compound & symmetry & system & method & result \\
\hline
La5Te7 & C2/m & - & r2SCAN+rVV10 & volume 36.5 Å3/atom \\
BaPd3P & P4/nmm & - & DFT (r2SCAN) & bulk modulus K 99 GPa \\
Ta5Rh & Cmmm & - & DFT (r2SCAN) & calculated band gap 0.00 eV \\
YB2 on β-Ga2O3(-201) & - & - & DFT (r2SCAN) & specific interfacial energy -3.21 J/m2 \\
ordered Cd0.5Zn0.5O & Pna21 & (100) face, film thickness 14.7 Å & hybrid DFT (HSE06) & calculated E_g^dir 1.685 eV \\
Cs2CoS2 & Ibam & - & r2SCAN+rVV10 & formation energy from the elements -1.07 eV atom⁻¹ \\
Ba2Sr2BiSbO & I4mm & - & r2SCAN and r2SCAN+rVV10 & largest electro-optic tensor element r_ij 3.55 pm/V; largest product of the cubed refractive index and the Pockels coefficient 87.3 pm/V; maximum n³r/ε with ε along the applied field 2.95 pm/V \\
BaCdPF & P4/nmm & - & DFT (r2SCAN) & electron effective mass 0.30 m_0 \\
CsLiUF8 & I-4 & - & DFT (r2SCAN) & n-type DOS effective mass 29 m_0; effective density of states in the conduction band at 300 K 3.9e+21 cm^-3; spacing of the two lowest CBs 0.07 eV; effective hole mass 13 m_0; m_dh* 13 m_0; effective density of states in the valence band at 300 K 1.2e+21 cm^-3 \\
Y2Rh5ZnGe2 & P4/mbm & - & DFT (r2SCAN) & colour parameter L* 80; CIELAB a* (+ red, − green) -1; CIELAB b* 12; C* (CIELAB color) 12 \\
Sr2InGa4Al3 & P-4m2 & - & DFT (r2SCAN) & ε_2^inter(3 eV) 22; ε_2^inter(5 eV) 4.3 \\
CaLaPt2As2 & P-3m1 & - & DFT (r2SCAN) & ε_2^inter(0.5 eV) 9.4; ε_2^inter(0.75 eV) 17; ε_2^inter(1 eV) 28; ε_2^inter(1.25 eV) 23; ε_2^inter(1.5 eV) 16; ε_2^inter(2 eV) 8.3 \\